First-principles data

tetragonal LaRhAl₅ (P4/mmm, no. 123) by SCAN+rVV10 -> volume of the conventional unit cell (Z = 1) 133.0 Å³, volume per atom 18.99 Å³
cubic TaV₂Ru (F-43m, no. 216) by PBEsol -> volume of the conventional unit cell (Z = 4) 225.9 Å³
orthorhombic HfPd₅ (Cmmm, no. 65) by PBEsol -> volume of the conventional unit cell (12 atoms) 182.7 Å³
trigonal Rb₂IrN₂ (P-3m1, no. 164) by r2SCAN -> volume of the conventional unit cell 124.9 Å³, number of atoms in the cell 5